Computed values

Cu$_{3}$AsS$_{4}$ (space group P$\bar{4}$3m), cadmium replacing arsenic (Cd$_{As}$), 1 in 4
functional: HSE06
mean density of states in a window of roughly ±0.4 eV centred on E$_{F}$: 0.347 states/eV per atom

trimanganese tellurate (Mn$_{3}$TeO$_{6}$) (space group R$\bar{3}$)
functional: Meep, on r²SCAN with the gap of HSE06
wire-grid polarisation extinction ratio for 248 nm light: 3.8 dB
TM transmittance of the wire-grid polarizer at 248 nm: 85 %